DFT results

CdV₂Sc₂Mg [Cmmm, no. 65]
functional: GGA-PBEsol
volume of the conventional unit cell: 223.5 Å³
number of formula units Z: 2

Ag4Al3 [Immm]
functional: r2SCAN+D3(BJ)
volume of the conventional unit cell: 224.0 Å³
number of formula units Z: 2

Zn₂RaP₂ [P3̄m1, no. 164]
functional: r²SCAN
volume of the conventional unit cell: 114.9 Å³
number of atoms in the cell: 5

MgZn2O3 [I-4m2]
functional: PET-MAD-S 1.6 (machine-learned potential)
volume of the conventional unit cell (12 atoms): 141.6 Å³
volume per atom: 11.80 Å³

CdPtF6 [R-3]
functional: GGA-PBEsol
volume of the conventional unit cell (hexagonal axes, Z = 3): 330.5 Å³

ordered PTe₀.₅Se₀.₅ [R3̄m, no. 166]
functional: optB88-vdW
volume of the conventional unit cell (hexagonal axes): 265.2 Å³
number of atoms in the cell: 12

Al₂Ta [P6₂22, no. 180]
functional: AM05
volume of the conventional unit cell (9 atoms): 147.8 Å³

ordered Sn₀.₄Si₀.₁Ge₀.₅ [Cm, no. 8]
functional: HSE
volume of the conventional unit cell: 541.0 Å³
number of atoms in the cell: 20